First-principles data

K2LuInO4 (#10) by PBEsol -> unit cell volume (8 atoms) 117.7 Å³, volume per atom 14.71 Å³